Compound & Space group & Functional & Result \\
\hline
Zn5Ge & Cmmm & r2SCAN & energy above the ground-state hull 130 meV per atom; cohesive energy of the solid 1.74 eV per atom; density of states at the Fermi level 0.28 per eV per atom; bare electronic specific heat coefficient γ 4.02 mJ/(mol K²); mass density 7.29 g/cm³ \\
BaSrAuSb & F-43m, #216 & PET-OMAD-S (machine-learned potential) & lowest optical phonon frequency at Γ (imaginary shown as negative) 38.34 cm-1; αV/3 (300 K) 23.30 10⁻⁶/K; Gruneisen gamma at 300 K 2.050; Cp at 300 K 102.76 J/(mol K); entropy at 298.15 K 217.52 J/(mol K) \\